Computed values

| compound | space group | theory | remark | share of the crystal's semilocal gap that the face keeps [%] |
|---|---|---|---|---|
| BeCu2SiSe4 | No. 82 | derived from a search for surface states (r²SCAN) | a learned potential puts a cut that couldn't be used 0.06 J/m² lower | 6 |
| Zn3MgO4 | No. 8 | derived from a search for surface states (r²SCAN) | may differ on a face or cut of like energy | 88 |